* Zr₂CN (110) in #123, 6.9 Å thin film: GGA-PBEsol WF 2.95 eV
* TiPt₂Au (001) in #129: r²SCAN WF 4.38 eV
* monoclinic cobalt monogermanide (110), 3.6 Å thin film: GGA-PBE WF 4.56 eV
* HfTi₂N₃ (10-10) in #164, 10.7 Å thin film: GGA-PBE WF 4.08 eV
* CsCl-type CoTi (110), 10.5 Å thin film: vdW-DF2 WF 3.73 eV
* rock-salt thorium mononitride (100): GGA-PBE WF 2.03 eV; vs experimental value: ThN (Fm-3m): work function = 3.1 eV
* Al3Co, (111) film, about 11 Å thick, with Sb for the outermost Al: GGA-PBE WF 3.62 eV
* LaRu₂Si₂ (001) in #139: r²SCAN+rVV10 WF 2.08 eV
* Fe4Co in I4/mmm, (001) surface, 21.1 Å film: GGA-PBEsol WF 4.04 eV
* hcp Rh in P63/mmc, (10-11) surface: GGA-PBE WF 5.08 eV; vs experimental value: Rh (Fm-3m): work function = 4.76 eV
* δ′-niobium nitride (10-10), 7.7 Å thin film: GGA-PBEsol WF 3.63 eV; vs experimental value: NbN (phase not stated): work function = 3.92 eV
* BaThRu₄B₄ (110) in #22: r²SCAN WF 3.73 eV
* CaRuP (001) in #129: r²SCAN+rVV10 WF 3.10 eV
* SrZn₂Si₂ (010) in #44, 4.4 Å thin film: GGA-PBE WF 3.83 eV
* HfZr2 in P6/mmm, (10-11) surface: r²SCAN WF 3.85 eV
* ZrSeTe in P3m1, sheet, 2 layers: vdW-DF-C09 (remark: doubtful) WF 4.96 eV
* γ-titanium aluminide (101) in #123: GGA-PBE WF 4.28 eV
* tetragonal germanium arsenide (110): r²SCAN WF 4.47 eV
* titanium diselenide (TiSe₂), free-standing 2D crystal: r²SCAN WF 5.41 eV
* HfPdSi in Pnma, (010) surface, 7.7 Å film: GGA-PBE WF 4.08 eV
* lanthanum tritelluride (LaTe₃), antimony-on-tellurium substitution (4-fold site) in a sheet, 1 out of 24: LDA (remark: doubtful) WF 5.72 eV
* ordered Zr₀.₅Ti₀.₅Si₂ (110) in #22, 8.6 Å thin film: GGA-PBE WF 3.97 eV
* NbNBr, free-standing 2D crystal, parallel-stacked bilayer, Br on top of N: PBE+D3(BJ) (remark: doubtful) WF 4.69 eV
* AlTaCSi (11-20) in #160, 7.6 Å thin film: AM05 WF 3.85 eV